Calculated properties

BEEF-vdW run on Al2CuIrRu2 [No. 123] finished: volume of the unit cell = 81.34 Å³, number of formula units Z = 1
GGA-PBEsol run on CoLaP [No. 109] finished: unit cell volume (12 atoms) = 218.1 Å³, volume per atom = 18.17 Å³
PET-OMAD-S+D3(BJ) (machine-learned potential) run on B3 beryllium telluride finished: unit cell volume (Z = 4) = 170.5 Å³
PBEsol+D3(BJ) run on AlIn2PSb2 [No. 156] finished: cell volume V (6 atoms) = 172.4 Å³